r2SCAN+rVV10 with the gap of HSE06, with independent particles gives V₅S₈ [C2/m, No. 12] an imaginary part of the film's refractive index at 365 nm of 1.41 and an optical constant n of the film at a wavelength of 365 nm of 3.15. r²SCAN gives BaIrO₅ [P-1, No. 2] a conduction-band effective mass of 3.30 m0. r2SCAN with HSE06 band edges gives the F_O defect in Ti₂O(PO₄)₂ [P-1, No. 2] (2i Wyckoff site with reduced coordinates (0.25, 1.0, 0.11)) (remark: further charges may be stable) a PL band width W(300 K) for hole capture by the 0 state of 0.78 eV. r²SCAN gives Ta₇Ir₆ [R-3m, No. 166] an unscreened Drude plasma energy of 2.80 eV, a smallest principal value of unscreened ħω_p of 2.40 eV, a lowest plasmon energy ħω_pl of 16.21 eV, a fraction of incident sunlight absorbed by an opaque specimen of 40 %, a daylight transmittance of a 10 nm film of 17 % and a hyperbolic bandwidth of 0.00 eV. r2SCAN+rVV10 with HSE06 band edges gives Si₃Ge(112) (P-4m2) [diamond structure (110)] covered by CdTe(110) (F-43m) a valence-band offset (CdTe minus Si₃Ge) of -0.81 eV and a conduction-band offset (CdTe minus Si₃Ge) of -0.34 eV. r2SCAN+rVV10 shifted to the HSE06 gap gives C₂₄H₃₀Cl₂N₂O₆ [P-1, No. 2] a long-wavelength limit of the optical refractive index n_∞ of 1.70, an electronic part of the relative permittivity (ε_el) of 2.89, a 589 nm refractive index of 1.74, a Δn (long-wavelength limit) of 0.308, a 589 nm birefringence of 0.349 and an Abbe value of 26. r²SCAN gives olivine-type Mn₂SiSe₄ a one-dimensional rms displacement of Mn atoms at 0 K of 0.054 Å, a one-dimensional rms displacement of Si atoms at 0 K of 0.049 Å and a one-dimensional rms displacement of Se atoms at 0 K of 0.044 Å. r²SCAN gives Zr4ON [I41md] a minimum zirconium–nitrogen bond distance d_min of 2.24 Å and a minimum zirconium–oxygen bond distance d_min of 2.24 Å.